DFT results

[r2SCAN meta-GGA] In4AlP4As (I-4m2, no. 119): unit cell volume (20 atoms) = 502.1 Å³, volume per atom = 25.11 Å³
[PET-MAD-S 1.6+D3(BJ) (machine-learned potential)] In2CS (P3m1, no. 156): unit cell volume = 82.49 Å³, number of formula units Z = 1
[r²SCANh] SrMg8Hg7Zn16S32 (P-42m, no. 111): unit cell volume (64 atoms) = 1407 Å³
[DFT (PBE)] B2 CoAl: unit cell volume = 23.17 Å³, number of formula units Z = 1